Crystal & Symmetry & Functional & Result \\
\hline
SrSc2O2 & I4/mmm & r2SCAN+rVV10 & unit cell volume 233.1 Å³; number of formula units Z 2 \\
O & Cmme & HSE06+D3 & unit-cell volume 101.7 Å³; number of atoms in the cell 8 \\
Li$_2$TaO$_2$ & P$\bar{3}$m1 & vdW-DF-cx & volume of the unit cell 46.14 Å³; number of formula units Z 1; volume per atom 9.229 Å³ \\
AgAsSe & Pnma & SOGGA & unit cell volume 293.8 Å³; number of atoms in the cell 12; volume per atom 24.49 Å³ \\
CaHf(BO$_3$)$_2$ & R$\bar{3}$ & DFT-HSE06 & volume of the conventional unit cell (hexagonal axes, 30 atoms) 339.3 Å³ \\
LiTiHf2O6 & I4/m & DFT-r2SCAN & volume of the unit cell 199.6 Å³; number of formula units Z 2 \\
TlHgSbTe$_3$ & Cmc2$_1$ & r2SCAN+rVV10 & unit-cell volume 769.7 Å³; number of formula units Z 4 \\
La$_3$Si$_2$ & P4/mbm & PET-OMat-S (machine-learned potential) & cell volume V 279.9 Å³; number of atoms in the cell 10 \\